At the DFT (PBEsol) level, Mn<sub>2</sub>CoGe (F-43m) (+0.75% uniaxial strain along [001]) (remark: doubtful) shows a frequency of the lowest Γ-point optical mode (negative values denote imaginary frequencies) of 215.4 cm-1. At the DFT (PBEsol) level, Pb<sub>3</sub>TeO<sub>4</sub>I<sub>2</sub> (Amm2) shows a frequency of the lowest Γ-point optical mode (negative values denote imaginary frequencies) of 51.88 cm-1, an average high-frequency dielectric constant of 7.179 and a polarization-averaged long-wavelength refractive index of 2.679. At the r2SCAN meta-GGA level, Cd3NbAu4 (P4/mmm) shows a frequency of the lowest Γ-point optical mode (negative values denote imaginary frequencies) of 32.17 cm-1. At the DFT (PBEsol) level, ZnHgSe2 (Cm) (+2% uniaxial strain along [001]) shows a frequency of the lowest Γ-point optical mode (negative values denote imaginary frequencies) of 19.35 cm-1. At the r2SCAN meta-GGA level, Al<sub>3</sub>P<sub>2</sub>As (P3m1) (+0.75% uniaxial strain along [1-100]) shows a frequency of the lowest Γ-point optical mode (negative values denote imaginary frequencies) of 83.81 cm-1, an isotropic average of the lattice thermal conductivity tensor at 300 K of 58.08 W m⁻¹ K⁻¹, an in-plane (⊥ c) lattice thermal conductivity at 300 K of 67.06 W m⁻¹ K⁻¹, a κ<sub>L</sub> along the c axis at 300 K of 40.13 W m⁻¹ K⁻¹ and an orientation-averaged phonon thermal conductivity at 300 K for isotopically pure material of 58.08 W m⁻¹ K⁻¹. At the PET-OMat-S (machine-learned potential) level, Mg<sub>3</sub>Zn<sub>4</sub>Se<sub>7</sub> (R3m) shows a frequency of the lowest Γ-point optical mode (negative values denote imaginary frequencies) of 26.40 cm-1, an isotropic average of the lattice thermal conductivity tensor at 300 K of 10.26 W m⁻¹ K⁻¹, an in-plane (⊥ c) lattice thermal conductivity at 300 K of 10.62 W m⁻¹ K⁻¹, a κ<sub>L</sub> along the c axis at 300 K of 9.535 W m⁻¹ K⁻¹ and an orientation-averaged phonon thermal conductivity at 300 K for isotopically pure material of 10.75 W m⁻¹ K⁻¹. At the PET-OMat-S (machine-learned potential) level, CuTa<sub>2</sub>Sb<sub>3</sub> (P-4m2) (on the lattice of CuZr2Sb3) shows a frequency of the lowest Γ-point optical mode (negative values denote imaginary frequencies) of 78.88 cm-1. According to r2SCAN meta-GGA, wurtzite InP (+1.5% shear strain between [11-20] and [0001]) has a frequency of the lowest Γ-point optical mode (negative values denote imaginary frequencies) of 53.91 cm-1. According to MACE-MPA-0 (machine-learned potential), SrNi<sub>2</sub>Cd (R-3m) has a frequency of the lowest Γ-point optical mode (negative values denote imaginary frequencies) of 69.46 cm-1. According to WC, chalcopyrite CuInTe<sub>2</sub> (-3% uniaxial strain along [100]) has a frequency of the lowest Γ-point optical mode (negative values denote imaginary frequencies) of 41.13 cm-1. According to DFT (PBEsol), Ru2CoAl3 (P4/mmm) has a frequency of the lowest Γ-point optical mode (negative values denote imaginary frequencies) of 133.5 cm-1. At the PET-MAD-S 1.6 (machine-learned potential) level, VRu2Hg (Fm-3m) (at 10 GPa) shows a frequency of the lowest Γ-point optical mode (negative values denote imaginary frequencies) of 121.8 cm-1. According to DFT (PBEsol), K<sub>2</sub>CaIBr<sub>3</sub> (Cm) (+3% uniaxial strain along [010]) has a frequency of the lowest Γ-point optical mode (negative values denote imaginary frequencies) of 41.57 cm-1, an average high-frequency dielectric constant of 3.145 and a polarization-averaged long-wavelength refractive index of 1.773. At the r²SCAN+D4 level, K3RbBr4 (Cmmm) shows a frequency of the lowest Γ-point optical mode (negative values denote imaginary frequencies) of 38.36 cm-1, an average high-frequency dielectric constant of 2.450 and a polarization-averaged long-wavelength refractive index of 1.565. At the DFT (PBEsol) level, Cs3Ag2AuCl6 (C2/m) shows a frequency of the lowest Γ-point optical mode (negative values denote imaginary frequencies) of 14.05 cm-1, an average high-frequency dielectric constant of 2.242 and a polarization-averaged long-wavelength refractive index of 1.497. According to DFT (PBEsol), V3Mo5 (P4/mmm) has a frequency of the lowest Γ-point optical mode (negative values denote imaginary frequencies) of 71.18 cm-1, a 300 K lattice-scattering resistivity in the basal plane of 4.801 uOhm cm, a ρ<sub>c</sub> (phonon-limited, 300 K) of 5.638 uOhm cm, a total EPC strength λ of 0.270 and an electronic mean free path ℓ at 300 K of 15.88 nm. According to PET-OMat-S (machine-learned potential), NbRh<sub>2</sub>Zn (I4/mmm) has a frequency of the lowest Γ-point optical mode (negative values denote imaginary frequencies) of 141.7 cm-1. At the DFT (PBEsol) level, WAlO4 (Cmmm) (-1% biaxial strain in the (001) plane) shows a frequency of the lowest Γ-point optical mode (negative values denote imaginary frequencies) of 137.0 cm-1. At the HSE06 hybrid DFT level, Hf<sub>2</sub>W<sub>3</sub>Mn (R-3m) shows a frequency of the lowest Γ-point optical mode (negative values denote imaginary frequencies) of 114.8 cm-1. At the DFT-LDA level, NiAs-type ScTe (+2% biaxial strain in the (11-20) plane) shows a frequency of the lowest Γ-point optical mode (negative values denote imaginary frequencies) of 118.6 cm-1. At the r2SCAN meta-GGA level, Ba<sub>2</sub>VO<sub>4</sub> (I4/mmm) (+3% biaxial strain in the (100) plane, other dimensions held) shows a frequency of the lowest Γ-point optical mode (negative values denote imaginary frequencies) of -201.6 cm-1. According to rev-vdW-DF2, Pb<sub>2</sub>SnSe<sub>2</sub>Te (P-3m1) (+1.5% biaxial strain in the (10-10) plane) has a frequency of the lowest Γ-point optical mode (negative values denote imaginary frequencies) of -34.44 cm-1. According to DFT (PBEsol), In<sub>4</sub>NP<sub>2</sub>As (P-4m2) has a frequency of the lowest Γ-point optical mode (negative values denote imaginary frequencies) of 44.75 cm-1, an isotropic average of the lattice thermal conductivity tensor at 300 K of 15.85 W m⁻¹ K⁻¹, an in-plane (⊥ c) lattice thermal conductivity at 300 K of 17.32 W m⁻¹ K⁻¹, a κ<sub>L</sub> along the c axis at 300 K of 12.90 W m⁻¹ K⁻¹ and an orientation-averaged phonon thermal conductivity at 300 K for isotopically pure material of 15.87 W m⁻¹ K⁻¹. At the PET-OMat-S (machine-learned potential) level, AgTlTe (P-6m2) shows a frequency of the lowest Γ-point optical mode (negative values denote imaginary frequencies) of 24.95 cm-1.